Calculated properties

crystal, symmetry, system, theory, remark, result
W3MoSe8, "P-6m2, no. 187", "point defect v_W, site 1a at 0 0 0", r²SCAN+rVV10 with HSE06 band edges, further charges may be stable, (+1/0) defect level above the top of the valence band 0.11 eV; (+1/0) defect level below the bottom of the conduction band 1.32 eV; (0/−1) defect level above the top of the valence band 0.54 eV; (0/−1) defect level below the bottom of the conduction band 0.89 eV; (−1/−2) defect level above the top of the valence band 0.76 eV; (−1/−2) defect level below the bottom of the conduction band 0.67 eV
Y2Zr8O19(001) slab, "P-4m2, no. 115", "outermost layer O, subsurface Zr, O, O and Y, from the bulk band edges", HSE06, -, surface IP 8.53 eV
SrMn3Al9, "C2/m, no. 12", -, r2SCAN, -, principal component of the electric field gradient at the strontium site 2.97 ×10²¹ V/m²; EFG asymmetry (Sr) 0.63; size of the Sr NMR quadrupolar coupling C_Q 21.9 MHz; highest Sr NQR frequency 3.53 MHz
Zn2SnO4, "C2/m, no. 12", -, r2SCAN, -, atomic volume 12.5 Å3/atom